Computed values

## Bi2Te0.333Se2.667 (R-3m), disordered solid solution
r²SCAN+rVV10 results
heat of formation: -0.4 eV atom⁻¹

## Y2Pt4ZnPb3 (P-4m2), at the lattice parameters of Y2Pt4ZnGa3
DFT-r2SCAN results
DOS near EF (about ±0.2 eV): 0.490 states/eV per atom

## CrIr (P-6m2)
DFT-r2SCAN results
maximum local moment m_max: 2.74 μ_B
μ_0M_s: 0.00 T
absolute DOS spin polarization at EF: 0.00 %
magnetic energy difference ΔE = E_other − EFM (lowest-energy other order): -302 meV per magnetic atom

## chlorosilane (Cmc21), under an applied pressure of 4 GPa
HSE06+D3 results
remark: doubtful: two programs disagree under rVV10
a-axis lattice constant: 6.410 Å
lattice constant b: 5.101 Å

## Sr7Ge6 (Pnma)
DFT-r2SCAN results
stiffness matrix element C11: 58.3 GPa
stiffness matrix element C12: 18.7 GPa
stiffness matrix element C13: 25.3 GPa
stiffness matrix element C22: 68.5 GPa
stiffness matrix element C23: 25.1 GPa
stiffness matrix element C33: 68.3 GPa

## Sc2Au8Zn (Immm)
DFT-r2SCAN results
unscreened free-electron (Drude) plasma energy: 4.90 eV
lowest bare plasma energy over all polarisations: 3.93 eV
lowest volume plasmon energy Ep: 10.76 eV
plasmonic quality factor −ε1/ε2 at 633 nm: 0.45
solar absorptance at zero transmittance: 37 %
fraction of daylight transmitted by a 10-nm-thick film: 28 %

## wurtzite gallium(III) nitride (P63mc), Cd(Ga)-F(i) complex
DFT-r2SCAN results
remark: Cd_Ga–F_i can rearrange into a lower defect
(0/-1) CTL above the VBM: 0.41 eV
(-1/-2) CTL above the VBM: 0.77 eV

## CaYO2(O2) (Cm)
r²SCAN+rVV10 results
calculated density: 3.89 g cm⁻³
energy above the convex hull of competing phases: 115 meV atom⁻¹
E_coh: 5.64 eV atom⁻¹

## ZnGa2SeS3 (P1), free carriers (electrons)
r²SCAN+SOC results
Seebeck coefficient S at T = 900 K and doping concentration 1e+18 cm⁻³: -462 μV/K
Seebeck coefficient S at T = 900 K and doping concentration 1e+19 cm⁻³: -270 μV/K
Seebeck coefficient S at T = 900 K and doping concentration 1e+20 cm⁻³: -126 μV/K

## Ni2CuB (C2/m)
DFT-r2SCAN results
bulk modulus B0: 209 GPa

## TeS2 (C2)
r²SCAN+rVV10 results
occupation n_5s per Te atom: 1.9
centroid of the occupied Te 5s PDOS (E_VBM = 0): -10.78 eV
occupation n_5p per Te atom: 3.7
centroid of the occupied Te 5p PDOS (E_VBM = 0): -2.84 eV
occupation n_3p per S atom: 4.2
centroid of the occupied S 3p PDOS (E_VBM = 0): -3.73 eV

## K2SmP2S7 (C2)
r²SCAN+rVV10 results
V/N: 26 Å³/atom

## BaGa2 (I41/amd)
SCAN results
remark: doubtful: it includes the strain energy of another functional's geometry
heat of formation: -0.5 eV atom⁻¹

## Sr5Cr5O14 (R-3m)
DFT-r2SCAN results
maximum local moment m_max: 2.25 μ_B
μ_0M_s: 0.00 T
absolute DOS spin polarization at EF: 92 %
magnetic energy difference ΔE = E_other − EFM (lowest-energy other order): -81 meV per magnetic atom

## NaBrF2 (P63/mmc), under an applied pressure of 8 GPa
PET-OMAD-S (machine-learned potential) results
remark: without LO-TO splitting
highest phonon wavenumber at q = 0 (without LO–TO splitting): 568 cm^-1

## Ta6Nb2PS (P4mm)
DFT-r2SCAN results
bulk modulus B0: 134 GPa